r²SCAN gives As1 Sc1 [No. 187] a cell volume of 42.78 Å³ and a number of formula units Z of 1.
HSE06 gives Ga2 In1 N3 [No. 36] a conventional cell volume of 301.7 Å³ and a number of formula units Z of 4.